Calculated properties

Compound, Symmetry, Theory, Result
La2Ir3PtSb4, P-4m2, r²SCAN, avg. Bader charge (La) 1.63 e; avg. Bader charge (Ir) -1.21 e; avg. Bader charge (Pt) -0.96 e; avg. Bader charge (Sb) 0.33 e
HoCoGa, Pnma, r²SCAN, avg. Bader charge (Ho) 1.44 e; avg. Bader charge (Co) -0.75 e; avg. Bader charge (Ga) -0.69 e
Ca2Mg3Pt2, C2/m, r²SCAN, avg. Bader charge (Ca) 1.34 e; avg. Bader charge (Mg) 1.19 e; avg. Bader charge (Pt) -3.12 e
Sc3Ga2Al, P4/mmm, r²SCAN, avg. Bader charge (Sc) 1.34 e; avg. Bader charge (Ga) -1.39 e; avg. Bader charge (Al) -1.23 e
C9H4ClNO4, P21/c, r2SCAN+rVV10, avg. Bader charge (C) 0.29 e; avg. Bader charge (H) 0.10 e; avg. Bader charge (O) -0.82 e; avg. Bader charge (N) 0.40 e; avg. Bader charge (Cl) -0.12 e
K2Li14Pb3O14, Immm, r²SCAN, avg. Bader charge (K) 0.85 e; avg. Bader charge (Li) 0.88 e; avg. Bader charge (Pb) 2.03 e; avg. Bader charge (O) -1.44 e
LiMgAlH6, P321, r²SCAN, avg. Bader charge (Li) 0.88 e; avg. Bader charge (Mg) 1.69 e; avg. Bader charge (Al) 2.38 e; avg. Bader charge (H) -0.83 e
Hf2AgAu3, P4mm, r²SCAN, avg. Bader charge (Hf) 1.78 e; avg. Bader charge (Ag) -0.50 e; avg. Bader charge (Au) -1.02 e
Mg(HF)2(AsF6)2, P-1, r2SCAN+rVV10, avg. Bader charge (Mg) 1.81 e; avg. Bader charge (As) 3.27 e; avg. Bader charge (H) 0.77 e; avg. Bader charge (F) -0.71 e
C11H16Cl2N2OPdS, P-1, r2SCAN+rVV10, avg. Bader charge (N) -1.14 e; avg. Bader charge (H) 0.07 e; avg. Bader charge (Pd) 0.60 e; avg. Bader charge (C) 0.24 e; avg. Bader charge (O) -1.12 e; avg. Bader charge (S) 0.14 e
Ca3AgSn2, Pnma, r²SCAN, avg. Bader charge (Ca) 1.35 e; avg. Bader charge (Ag) -0.81 e; avg. Bader charge (Sn) -1.62 e
Sc5Pd4Sn, P4/mmm, r²SCAN, avg. Bader charge (Sc) 1.55 e; avg. Bader charge (Pd) -1.63 e; avg. Bader charge (Sn) -1.25 e
LuWO4, P2/c, r2SCAN+U, avg. Bader charge (Lu) 2.27 e; avg. Bader charge (W) 2.82 e; avg. Bader charge (O) -1.27 e
CrTaS4, P2/m, r2SCAN+rVV10, avg. Bader charge (Cr) 1.38 e; avg. Bader charge (Ta) 2.21 e; avg. Bader charge (S) -0.90 e
MgGa4Al, P6/mmm, r²SCAN, avg. Bader charge (Mg) 1.58 e; avg. Bader charge (Ga) -0.48 e; avg. Bader charge (Al) 0.34 e
LiCeSi2, Pnma, r²SCAN, avg. Bader charge (Li) 0.85 e; avg. Bader charge (Ce) 1.39 e; avg. Bader charge (Si) -1.12 e
MnCr2F8, I-42m, r2SCAN+U, avg. Bader charge (Mn) 1.72 e; avg. Bader charge (Cr) 2.09 e; avg. Bader charge (F) -0.74 e
CaAgAs, P-62m, r²SCAN, avg. Bader charge (Ca) 1.41 e; avg. Bader charge (Ag) -0.14 e; avg. Bader charge (As) -1.27 e
potassium tetrafluoromanganate(III), P21/c, r2SCAN+U, avg. Bader charge (K) 0.91 e; avg. Bader charge (Mn) 2.04 e; avg. Bader charge (F) -0.74 e
LiSr2Al(CN2)4, C2/c, r²SCAN, avg. Bader charge (Li) 0.91 e; avg. Bader charge (Sr) 1.64 e; avg. Bader charge (Al) 2.52 e; avg. Bader charge (C) 1.78 e; avg. Bader charge (N) -1.73 e
YGa6Al5, Cmmm, r²SCAN, avg. Bader charge (Y) 1.47 e; avg. Bader charge (Ga) -0.58 e; avg. Bader charge (Al) 0.40 e
C9H7FeO4, P-1, r2SCAN+rVV10, avg. Bader charge (Fe) 0.85 e; avg. Bader charge (H) 0.10 e; avg. Bader charge (C) 0.36 e; avg. Bader charge (O) -1.20 e
Ba7Al13, P-3m1, r²SCAN, avg. Bader charge (Ba) 1.03 e; avg. Bader charge (Al) -0.56 e
strontium fluoroberyllate, P21/c, r²SCAN, avg. Bader charge (Sr) 1.76 e; avg. Bader charge (Be) 1.78 e; avg. Bader charge (F) -0.88 e